Simulation summary

With r²SCAN, we obtain for Al2Zn3O6 [No. 160] a BTE-calculated LTC along the a axis at room temperature using r2SCAN of 16.10 W/m-K, a κ_lat,b (300 K, BTE, r2SCAN) of 16.10 W/m-K, a lattice thermal conductivity along [001] at room temperature obtained by solving the BTE with r2SCAN force constants of 8.91 W/m-K, a phonon MFP at 50% of cumulative κ_L at room temperature from the Boltzmann transport equation with r2SCAN of 28.4 nm, an average LTC at room temperature excluding isotope scattering, from r2SCAN Boltzmann transport calculations of 14.30 W/m-K and a four-phonon scattering fraction for heat-carrying modes at room temperature from the Boltzmann transport equation with r2SCAN of 6.7 %.
Calculations on ordered Hg1.75Cd0.25H3 [No. 2] with r²SCAN yield a mean Bader atomic volume of mercury of 33.3 Å³, a mean Bader atomic volume of cadmium of 24.7 Å³ and a mean Bader atomic volume of hydrogen of 8.0 Å³.
With r²SCAN, we obtain for GaCuLaGe2 [No. 119] a real part of the relative permittivity at 633 nm of -1.6 and an absorptive part ε_2 of the complex permittivity for 633 nm light of 25.
With HSE06, we obtain for the selenium self-interstitial (Se_{i}) in ordered CdTe0.75Se0.25 [No. 215] (remark: further charges may be stable) a (0/2+) thermodynamic transition level above the valence band edge of 0.11 eV and a (0/2+) thermodynamic transition level below the conduction band edge of 1.34 eV.
With r²SCAN, we obtain for TaPdCu4 [F-43m] an incompressibility of 201 GPa.
With HSE06, we obtain for Cu3La8O16 [No. 1] a highest Cu on-site moment magnitude within atom-centered spheres of 0.60 μB and a highest O on-site moment magnitude within atom-centered spheres of 0.10 μB.
Calculations on Al vacancy in CdAlSbS [R3m] (in the growth that favours it most) with r2SCAN+rVV10 with HSE06 band edges (remark: further charges may be stable) yield a defect formation energy of the +1 charge state for E_F at the valence band edge of 2.86 eV, a defect formation energy of the -1 charge state for E_F at the valence band edge of 3.21 eV, a defect formation energy of the -2 charge state for E_F at the valence band edge of 4.16 eV and a defect formation energy of the -3 charge state for E_F at the valence band edge of 5.59 eV.
Calculations on copper diselenide [No. 58] with r²SCAN yield an imaginary part of the dielectric constant due to interband transitions at 3 eV of 9.0 and an imaginary part of the dielectric constant due to interband transitions at 5 eV of 6.8.
Calculations on FeHf2N [No. 194] with PET-OMat-S (machine-learned potential) yield a softest optical mode frequency at q = 0 (negative if unstable) of 42.36 cm^-1.
Calculations on Zn2Hg2MgTe5 [No. 160] (R3m ordered phase, 36% dissimilar pairs) with PET-OMat-S (machine-learned potential) yield a Θ_D (elastic) of 164.8 K.
With r2SCAN+rVV10, we obtain for C16H48Si8 [No. 2] an E_above_hull of 57 meV per atom, a cohesive energy of 4.00 eV atom⁻¹ and a ρ of 1.10 g/cm3.
Calculations on tribarium silicate [No. 140] with r²SCAN yield an electronic dielectric constant of 3.55, a frequency of the lowest-lying optic mode at the zone centre of 43 cm^-1 and a highest phonon frequency at Γ with the non-analytical term correction of 952 cm^-1.
Calculations on CoCu2GeSe4 [No. 82] with r²SCAN yield a mean Co spin magnetic moment including the spin polarization it induces of 2.9 μB.
Calculations on Cr4MgCuSe8 [No. 216] with r²SCAN yield a highest phonon frequency ω_max of 313 cm^-1, a mean vibrational frequency of 175 cm^-1, a Debye temp. (from avg. phonon frequency) of 337 K, a max. phononic bandgap width of 27 cm^-1, a ZPE of 32.6 meV per atom and a specific heat at constant volume at 298 K of 0.352 kJ/(kg K).
Calculations on LuCaBaHO3 [No. 62] with r²SCAN yield a volume of 15.2 Å^3/atom.
Calculations on InAl3N2Sb2 [R3m] with r²SCAN yield a softest optical mode frequency at q = 0 (negative if unstable) of 35.56 cm^-1.
Calculations on Co2Ni5Pt [Immm] with r2SCAN with spin–orbit coupling yield an anisotropy constant K of 2.26 MJ/m³, a μ₀H_K of 5.7 T, a κ (magnetic hardness) of 1.69, a theoretical (BH)_max of 197 kJ/m³ and a μ₀M_spin of 0.99 T.
Calculations on LaIrPtSn2 [P4/nmm] with r²SCAN yield a C_abs/V of a small sphere in water (400–700 nm) of 23 μm²/μm³ and a C_abs/V of a small sphere in water (700–1350 nm) of 7.1 μm²/μm³.
Calculations on CuCsTeBr6 [No. 5] with r2SCAN+rVV10 yield a m_h* along b of 13 m₀ and a hole eff. mass (9° from a) of 23 m₀.
With r²SCAN, we obtain for crystalline W3Ir on amorphous HfO2 with 7 O/nm² between them (remark: a learned potential made the glass; this method failed its lab check) a WF_eff of 4.795 eV.
With PBEsol, we obtain for PbSi6CGe6 [No. 8] (+1% biaxial strain parallel to (001)) a ΔE vs. the undeformed cell of 2.140 meV per atom and an average in-plane stress (tensile positive) of 1.706 GPa.
With r2SCAN+rVV10, we obtain for PuBaTl2Br8 [No. 10] an electron DOS effective mass of 14 m₀, an electron effective density of states (Nc) at room temperature of 1.3e+21 per cm³, an E(next same-spin CB) − E(lowest CB) of 0.07 eV, a hole mass of 3.1 m₀, a valence band DOS mass of 4.9 m₀ and an effective density of states in the valence band at room temperature of 2.7e+20 per cm³.
With r²SCAN, we obtain for ZrCuAgSe3 [No. 63] a mean Bader atomic volume of silver of 19.7 Å³, a mean Bader atomic volume of copper of 12.9 Å³, a mean Bader atomic volume of zirconium of 13.4 Å³ and a mean Bader atomic volume of selenium of 26.5 Å³.
Calculations on ordered MgTe0.5S0.5 [No. 156] with r2SCAN+rVV10 yield an electric field gradient V_zz at Te of 11.2 ×10²¹ V/m², an EFG asymmetry parameter η at the Te site of 0.00, an electric field gradient V_zz at S of -2.59 ×10²¹ V/m², an EFG asymmetry parameter η at the S site of 0.00, a magnitude of the S quadrupole coupling constant of 4.35 MHz and a maximum sulfur nuclear quadrupole resonance (NQR) frequency of 2.17 MHz.